Computed values

| crystal | symmetry | case | method | remark | result |
|---|---|---|---|---|---|
| monoclinic Bi3LaSe6 | P21/m, No. 11 | selenium self-interstitial (Se_i) | r²SCAN+rVV10 with HSE06 band edges | further charges may be stable | zero phonon line (electron capture at charge -1) 0.82 eV; relaxation energy (electron capture at charge -1) 0.40 eV; mean phonon energy (electron capture at charge -1) 13 meV; lower bound on the Huang Rhys factor (electron capture at charge -1) 30.9; classical barrier to nonradiative capture (electron capture at charge -1) 0.11 eV; emission peak if radiative (electron capture at charge -1) 0.42 eV |
| tetragonal Ge3O4 | P42/mbc, No. 135 | hydrogen interstitial defect (H_i) | r²SCAN with HSE06 band edges | - | zero phonon line (electron capture at charge 0) 1.66 eV; relaxation energy (electron capture at charge 0) 0.96 eV; mean phonon energy (electron capture at charge 0) 66 meV; lower bound on the Huang Rhys factor (electron capture at charge 0) 14.6; classical barrier to nonradiative capture (electron capture at charge 0) 0.13 eV; emission peak if radiative (electron capture at charge 0) 0.70 eV |
| pyrite-type ruthenium disulphide | Pa-3, No. 205 | bromine-for-sulfur substitution (Br_S) | r²SCAN with HSE06 band edges | further charges may be stable | zero phonon line (hole capture at charge 0) 1.57 eV; relaxation energy (hole capture at charge 0) 0.20 eV; mean phonon energy (hole capture at charge 0) 39 meV; lower bound on the Huang Rhys factor (hole capture at charge 0) 5.0; classical barrier to nonradiative capture (hole capture at charge 0) 2.42 eV; emission peak if radiative (hole capture at charge 0) 1.37 eV |
| AuAsO<sub>4</sub> | C2/c, #15 | cerium dopant on a gold site | r²SCAN with HSE06 band edges | further charges may be stable | zero phonon line (hole capture at charge 0) 2.27 eV; relaxation energy (hole capture at charge 0) 0.40 eV; mean phonon energy (hole capture at charge 0) 78 meV; lower bound on the Huang Rhys factor (hole capture at charge 0) 5.1; classical barrier to nonradiative capture (hole capture at charge 0) 2.21 eV; emission peak if radiative (hole capture at charge 0) 1.87 eV |
| orthorhombic LaV2O9I | Pbcm, No. 57 | silicon-for-vanadium substitution (Si_V), Wyckoff site 4c, atomic coordinates 0.47, 0.25, 0 | r²SCAN with HSE06 band edges | further charges may be stable | zero phonon line (electron capture at charge 0) 2.56 eV; relaxation energy (electron capture at charge 0) 0.89 eV; mean phonon energy (electron capture at charge 0) 62 meV; lower bound on the Huang Rhys factor (electron capture at charge 0) 14.4; classical barrier to nonradiative capture (electron capture at charge 0) 0.78 eV; emission peak if radiative (electron capture at charge 0) 1.67 eV |
| scheelite-type lanthanum arsenate | - | nitrogen-for-oxygen substitution (N_O) | r²SCAN with HSE06 band edges | - | zero phonon line (electron capture at charge 0) 3.50 eV; relaxation energy (electron capture at charge 0) 1.29 eV; mean phonon energy (electron capture at charge 0) 54 meV; lower bound on the Huang Rhys factor (electron capture at charge 0) 23.7; classical barrier to nonradiative capture (electron capture at charge 0) 0.96 eV; emission peak if radiative (electron capture at charge 0) 2.22 eV |
| tetragonal Bi2TbO4Br | P4/mmm, No. 123 | nitrogen-for-oxygen substitution (N_O) | r²SCAN with HSE06 band edges | - | zero phonon line (hole capture at charge -1) 1.26 eV; relaxation energy (hole capture at charge -1) 0.87 eV; mean phonon energy (hole capture at charge -1) 25 meV; lower bound on the Huang Rhys factor (hole capture at charge -1) 35.3; classical barrier to nonradiative capture (hole capture at charge -1) 0.04 eV |
| Ruddlesden-Popper Zn2K3F7 | - | zinc self-interstitial (Zn_i) | r²SCAN with HSE06 band edges | further charges may be stable | zero phonon line (hole capture at charge 0) 3.88 eV; relaxation energy (hole capture at charge 0) 1.98 eV; mean phonon energy (hole capture at charge 0) 30 meV; lower bound on the Huang Rhys factor (hole capture at charge 0) 67.0; classical barrier to nonradiative capture (hole capture at charge 0) 0.46 eV; emission peak if radiative (hole capture at charge 0) 1.90 eV |
| wolframite-type scandium niobate | P2/c, No. 13 | chlorine-for-oxygen substitution (Cl_O), at (x, y, z) = (0.24, 0.11, 0.59), Wyckoff 4g | r²SCAN with HSE06 band edges | - | zero phonon line (hole capture at charge 0) 4.11 eV; relaxation energy (hole capture at charge 0) 0.81 eV; mean phonon energy (hole capture at charge 0) 77 meV; lower bound on the Huang Rhys factor (hole capture at charge 0) 10.5; classical barrier to nonradiative capture (hole capture at charge 0) 3.35 eV; emission peak if radiative (hole capture at charge 0) 3.30 eV |
| R-niobium(V) oxide | - | chromium-for-niobium substitution (Cr_Nb) | hybrid DFT (HSE06) | - | zero phonon line (hole capture at charge -1) 1.95 eV; relaxation energy (hole capture at charge -1) 1.01 eV; mean phonon energy (hole capture at charge -1) 86 meV; lower bound on the Huang Rhys factor (hole capture at charge -1) 11.8; classical barrier to nonradiative capture (hole capture at charge -1) 0.22 eV; emission peak if radiative (hole capture at charge -1) 0.94 eV |
| orthorhombic AlGa2N3 | Imm2, No. 44 | aluminum-site vacancy (V_Al) | r²SCAN with HSE06 band edges | - | zero phonon line (electron capture at charge 0) 1.92 eV; relaxation energy (electron capture at charge 0) 0.39 eV; mean phonon energy (electron capture at charge 0) 54 meV; lower bound on the Huang Rhys factor (electron capture at charge 0) 7.3; classical barrier to nonradiative capture (electron capture at charge 0) 1.47 eV; emission peak if radiative (electron capture at charge 0) 1.52 eV |